Simulation summary

r2SCAN meta-GGA run on Y3Pt4Ga7 (C2/m) finished: absorption of a small sphere in water (400 to 700 nm) = 18 μm²/μm³, absorption of a small sphere in water (700 to 1350 nm) = 4.2 μm²/μm³
r²SCAN+U run on SrFeRhO6 (P312) finished: shear modulus = 43.7 GPa, Young's modulus = 115 GPa, Poisson ratio = 0.31, density = 4.83 g/cm³, hydrostatic bulk modulus = 94.9 GPa, universal anisotropy index = 1.1